Computed values

| formula | space group | functional | result |
|---|---|---|---|
| indium oxide | C2/m | r²SCAN | cell volume V 264.0 Å³; number of atoms in the cell 20 |
| NbAg | Cmmm | PET-OMAD-S (machine-learned potential) | cell volume V (4 atoms) 67.68 Å³; volume per atom 16.92 Å³ |
| Ti5Nb | P6/mmm | GGA-PBEsol | cell volume V 100.3 Å³; number of atoms in the cell 6 |
| CaAgSn2 | P4/nmm | GGA-PBEsol | cell volume V 190.6 Å³; number of formula units Z 2 |
| Na₃LiSe₂ | P4̄m2 | GGA-PBEsol | cell volume V 144.1 Å³; number of formula units Z 1 |
| Cs₂GeSnCl₆ | P4/mmm | PET-OMAD-S (machine-learned potential) | cell volume V (10 atoms) 309.1 Å³ |
| GaAlP₂ | Pmn2₁ | PET-OMat-S (machine-learned potential) | cell volume V 167.1 Å³; number of formula units Z 2 |
| La2MoO5 | I4/m | GGA-PBE | cell volume V (Z = 4) 491.5 Å³; volume per atom 15.36 Å³ |